Co2 Pt3 Ti4 (space group P-3m1) by r2SCAN -> formation energy relative to the convex hull 75 meV atom⁻¹, cohesive energy (E_coh) 5.71 eV/atom, DOS at the Fermi level 0.50 per eV per atom, bare electronic specific heat coefficient γ 10.62 mJ/(mol K²), volumetric mass density 11.12 g/cm³, E_form (SOC) -0.684 eV/atom
Pt1 Ta1 (space group P4/mmm) by PBEsol -> entropy at 298.15 K 75.66 J/(mol K)